At the DFT (r2SCAN) level, copper nickel oxide (CuNiO$_2$) (C2, no. 5) shows a volume of the conventional unit cell (16 atoms) of 150.7 Å³.
According to r²SCAN+rVV10, cesium beryllium bromide (Cs$_2$BeBr$_4$) (P2$_1$/m, no. 11) has a volume of the conventional unit cell of 495.5 Å³ and a number of formula units Z of 2.
At the r²SCAN+rVV10 level, PtY$_8$As$_3$Te$_4$ (R$\bar{3}$m, no. 166) shows a volume of the conventional unit cell (hexagonal axes, 48 atoms) of 1289 Å³.
According to SCAN, Hf5NbN6 (P-3m1) has a volume of the conventional unit cell of 134.9 Å³ and a number of atoms in the cell of 12.
According to DFT (r2SCAN), the Ti-Ta-Ni-Pt compound TiTaNi$_5$Pt (Pmm2, no. 25) has a volume of the conventional unit cell (Z = 1) of 99.28 Å³.
At the MS-B86bl level, Sc$_4$As$_3$Te (Cmmm, no. 65) shows a volume of the conventional unit cell of 351.6 Å³, a number of formula units Z of 2 and a volume per atom of 21.97 Å³.
According to r²SCAN+U, FeRuTa2O8 (Imm2) has a volume of the conventional unit cell of 269.5 Å³ and a number of formula units Z of 2.
According to r²SCAN+rVV10, uranium oxytelluride (UOTe) (P4/nmm, no. 129) has a volume of the conventional unit cell of 121.4 Å³, a number of formula units Z of 2 and a volume per atom of 20.23 Å³.